Q: What does r2SCAN+rVV10 give for KRbCl2 [R-3m]?
A: The volume of the unit cell (hexagonal axes) is 391.1 Å³ and the number of atoms in the cell is 12.

Q: What does r2SCAN+rVV10 give for Sr3LaO4 [Pm-3m]?
A: The volume of the unit cell (8 atoms) is 134.6 Å³.

Q: What does DFT (r2SCAN) give for D022 tantalum trialuminide?
A: The volume of the unit cell is 125.1 Å³ and the number of formula units Z is 2.

Task: estimate the DFT (r2SCAN) result for GaNa5Ge2 [Ibam].
Answer: volume of the unit cell 704.0 Å³, number of atoms in the cell 32 and volume per atom 22.00 Å³

Q: What does MACE-MPA-0 (machine-learned potential) give for Pt2Fe2Zr4SbAs3 [C2]?
A: The volume of the unit cell is 447.2 Å³ and the number of atoms in the cell is 24.

Q: What does r2SCAN+U give for VMgLa2O6 [R-3]?
A: The volume of the unit cell (hexagonal axes, 30 atoms) is 357.3 Å³.

Q: What does r2SCAN+rVV10 give for corundum-type Nb2Mg4O9?
A: The volume of the unit cell (Z = 2) is 320.4 Å³.

Task: estimate the PET-OMAD-S (machine-learned potential) result for Mo3W2Ta3 [Immm].
Answer: volume of the unit cell (16 atoms) 258.8 Å³ and volume per atom 16.18 Å³

Q: What does PET-OMAD-S (machine-learned potential) give for Rb6ICl5 [P-62m]?
A: The volume of the unit cell is 444.8 Å³ and the number of formula units Z is 1.

Task: estimate the r2SCAN+D4 result for nitrochlorobenzene (C6H4O2NCl) [P1].
Answer: volume of the unit cell 153.0 Å³, number of atoms in the cell 14 and volume per atom 10.93 Å³

Task: estimate the DFT (r2SCAN) result for Nb2Ta6Ti [P-3m1].
Answer: volume of the unit cell 161.2 Å³ and number of formula units Z 1

Q: What does MACE-MPA-0 (machine-learned potential) give for Al8Cu5CoNi2 [Amm2]?
A: The volume of the unit cell (Z = 2) is 403.6 Å³.

Task: estimate the N12 result for barium metavanadate (BaV2O6) [Pbam].
Answer: volume of the unit cell 234.0 Å³, number of formula units Z 2 and volume per atom 13.00 Å³

Q: What does DFT (r2SCAN) give for WMgLaNaO6 [C2/m]?
A: The volume of the unit cell is 480.4 Å³ and the number of atoms in the cell is 40.

Q: What does MACE-MPA-0 (machine-learned potential) give for UAsSe [P4/nmm]?
A: The volume of the unit cell is 131.0 Å³, the number of formula units Z is 2 and the volume per atom is 21.84 Å³.

Q: What does revTPSS give for Al5CuNiPt2 [P3m1]?
A: The volume of the unit cell (9 atoms) is 145.1 Å³.

Q: What does PBEsol+D3(BJ) give for AuNaC2 [P4/mmm]?
A: The volume of the unit cell (4 atoms) is 67.89 Å³.

Task: estimate the PET-OMat-S (machine-learned potential) result for W2MnB4 [Immm].
Answer: volume of the unit cell (Z = 2) 131.6 Å³ and volume per atom 9.401 Å³

Task: estimate the r2SCAN+rVV10 result for Zr3Ru4Bi [R-3m].
Answer: volume of the unit cell (hexagonal axes) 418.1 Å³, number of formula units Z 3 and volume per atom 17.42 Å³

Q: What does r2SCAN+rVV10 give for OsSbS [Pbca]?
A: The volume of the unit cell is 437.3 Å³ and the number of atoms in the cell is 24.

Q: What does DFT (PBEsol) give for Co2LiSi [Fm-3m]?
A: The volume of the unit cell (16 atoms) is 157.8 Å³.

Q: What does DFT (r2SCAN) give for Y2Eu2Se5 [Pbam]?
A: The volume of the unit cell (36 atoms) is 1013 Å³.

Q: What does r2SCAN0 give for LuCoC2 [Amm2]?
A: The volume of the unit cell is 91.84 Å³ and the number of formula units Z is 2.

Task: estimate the DFT (r2SCAN) result for K3GdCu2S4 [R-3m].
Answer: volume of the unit cell (hexagonal axes) 702.6 Å³ and number of atoms in the cell 30

Q: What does vdW-DF3-opt1 give for BeCdSSe [Pmm2]?
A: The volume of the unit cell is 81.44 Å³ and the number of formula units Z is 1.

Task: estimate the SevenNet-0 (machine-learned potential) result for SnGe9 [R3m].
Answer: volume of the unit cell (hexagonal axes) 750.3 Å³ and number of atoms in the cell 30

Q: What does DFT (r2SCAN) give for CuMg3Si2 [Pnma]?
A: The volume of the unit cell (Z = 4) is 436.8 Å³.

Q: What does PET-OMat-S (machine-learned potential) give for In2Pd3W [P4/mmm]?
A: The volume of the unit cell is 102.1 Å³ and the number of atoms in the cell is 6.

Task: estimate the DFT (r2SCAN) result for Ga3Pt2IrTh3 [P-62m].
Answer: volume of the unit cell (Z = 1) 189.5 Å³

Q: What does r2SCAN+D3(BJ)-ATM give for Y4Ir2Pd [R-3m]?
A: The volume of the unit cell (hexagonal axes) is 474.0 Å³ and the number of atoms in the cell is 21.

Q: What does DFT (r2SCAN) give for Mg3Ag [P63/mmc]?
A: The volume of the unit cell is 158.5 Å³ and the number of atoms in the cell is 8.

Q: What does DFT (PBE) give for UCu2Si2 [I4/mmm]?
A: The volume of the unit cell is 157.7 Å³ and the number of formula units Z is 2.